Simulation summary

Within r²SCAN+SOC, tetragonal Zr₂Pd₂AlBi (No. 122) (remark: The undoped crystal's own electrons and holes change the coefficient by 10 μV/K or more up to 10¹⁹ per cm³ at 600 K and up to 10²⁰ at 900 K, and the second set's often at heavier doping and lower temperature too. Those values, of which some even have their sign reversed, hang on the gap, and on giving electrons and holes the same relaxation time. HSE06 gives these bands a gap of 0.68 eV) is found to have an undoped thermopower S at 300 K with relaxation time inversely proportional to the DOS of -903 uV/K, an undoped thermopower S at 600 K with relaxation time inversely proportional to the DOS of -464 uV/K and an undoped thermopower S at 900 K with relaxation time inversely proportional to the DOS of -330 uV/K.
monoclinic V₂Te₃ (No. 11) was studied in r2SCAN, where its elastic constant C46 equals 5.7 GPa.
Within r2SCAN, rhombohedral IrCo₃Pt (No. 160) is found to have a V/N of 12.8 Å^3/atom.
rhombohedral SiPF₇ (No. 160) was studied in HSE06, where its theoretical E_gap equals 7.63 eV.
RbYS₂(0001) grown on trigonal Pr₂O₃(0001) was studied in r²SCAN+rVV10, where its work of separation equals 0.20 J m⁻², its minimum distance across the interface d_min equals 3.47 Å and its interface dipole barrier equals -0.37 eV.
Within r2SCAN, tetragonal RuRhPt₂ (No. 119) is found to have a Re(ε) at 633 nm of -30 and an imaginary relative permittivity (2nk) at 633 nm of 33.
Within PBEsol, orthorhombic AgCd₂AlS₄ (No. 39) (remark: doubtful) is found to have a hole effective mass (harmonic mean over directions) of 0.781 m_e.
cubic NaLi₃Nb₄O₁₂ (No. 204) was studied in r2SCAN, where its n-type DOS effective mass equals 1.1 m_e, its N_c at 300 K equals 2.8e+19 cm⁻³, its energy separation to the next conduction band equals 0.00 eV, its hole eff. mass equals 5.8 m_e, its density of states effective mass of holes equals 23 m_e and its valence band effective density of states N_v at 300 K equals 2.8e+21 cm⁻³.